DFT results

SiO4Se in Pna21; the Bethe-Salpeter equation (on r2SCAN's bands); binding energy of the lowest singlet exciton by the Bethe-Salpeter equation: 2.434 eV; height of the lowest singlet exciton above the lowest triplet: 675.2 meV; best-polarised oscillator strength of the first bright exciton: 1.9 per nm³; total oscillator strength of the first bright exciton: 0.65 per nm³; separation of the lowest singlet from the first that isn't dark: 0.000 meV; height of the first bright exciton above the lowest singlet: 0.000 meV